{"compound": "La3Al2Si3", "space_group": "Cmcm", "method": "r²SCAN", "density of states at the Fermi level [per eV per atom]": 0.42}
{"compound": "BaRh4Sn6", "space_group": "I-42m", "method": "r²SCAN", "density of states at the Fermi level [per eV per atom]": 0.29}
{"compound": "Y2Pd5Pt", "space_group": "Pbam", "method": "r²SCAN", "density of states at the Fermi level [per eV per atom]": 0.47}
{"compound": "FeRh3Ir", "space_group": "P2_1/m", "method": "r²SCAN", "density of states at the Fermi level [per eV per atom]": 0.95}
{"compound": "Nb5Ru10ZnB4", "space_group": "P4/m", "method": "r²SCAN", "density of states at the Fermi level [per eV per atom]": 0.34}
{"compound": "Ba2Cu2Zn15", "space_group": "R-3m", "method": "r²SCAN", "density of states at the Fermi level [per eV per atom]": 0.39}
{"compound": "Ba5AlAt5", "space_group": "C2/m", "method": "r²SCAN+rVV10", "density of states at the Fermi level [per eV per atom]": 0.18}
{"compound": "LaNiCuSn2", "space_group": "P4/nmm", "method": "r²SCAN", "density of states at the Fermi level [per eV per atom]": 0.48}
{"compound": "Ce2WN4", "space_group": "I4/mmm", "method": "r²SCAN", "density of states at the Fermi level [per eV per atom]": 0.54}
{"compound": "Pd3CuAl2", "space_group": "P4/mmm", "method": "r²SCAN", "density of states at the Fermi level [per eV per atom]": 0.35}
{"compound": "BaLaPd4In2", "space_group": "P-6m2", "method": "r²SCAN", "density of states at the Fermi level [per eV per atom]": 0.44}
{"compound": "ZrMn", "space_group": "Fd-3m", "method": "r²SCAN", "density of states at the Fermi level [per eV per atom]": 0.71}
{"compound": "Er3Ru2Ge3", "space_group": "Cmcm", "method": "r²SCAN", "density of states at the Fermi level [per eV per atom]": 0.36}
{"compound": "AgAlSbS4", "space_group": "Imma", "method": "r²SCAN", "density of states at the Fermi level [per eV per atom]": 0.31}
{"compound": "Ti4Ir3", "space_group": "P-1", "method": "r²SCAN", "density of states at the Fermi level [per eV per atom]": 0.54}
{"compound": "Ca2VIr3", "space_group": "P63/mmc", "method": "r²SCAN", "density of states at the Fermi level [per eV per atom]": 0.61}
{"compound": "brezinaite (Cr3S4)", "space_group": "C2/m", "method": "r²SCAN", "density of states at the Fermi level [per eV per atom]": 0.19}
{"compound": "TiZn5", "space_group": "Cmmm", "method": "r²SCAN", "density of states at the Fermi level [per eV per atom]": 0.38}
{"compound": "Sr5Sn2", "space_group": "C2/c", "method": "r²SCAN", "density of states at the Fermi level [per eV per atom]": 0.30}
{"compound": "CsCl-type GdAl", "space_group": "Pm-3m", "method": "r²SCAN", "density of states at the Fermi level [per eV per atom]": 0.20}
{"compound": "Yb5Ru19P12", "space_group": "P-62m", "method": "r²SCAN", "density of states at the Fermi level [per eV per atom]": 0.96}
{"compound": "CoPd12Pt3", "space_group": "P4/mmm", "method": "r²SCAN", "density of states at the Fermi level [per eV per atom]": 1.19}
{"compound": "Tb3NiGe2", "space_group": "Pnma", "method": "r²SCAN", "density of states at the Fermi level [per eV per atom]": 0.39}
{"compound": "NdZn2", "space_group": "Imma", "method": "r²SCAN", "density of states at the Fermi level [per eV per atom]": 0.82}